Computed values

With DFT (r2SCAN), we obtain for CaS₄SnZn (space group Fdd2, No. 43) a bulk modulus B of 43 GPa.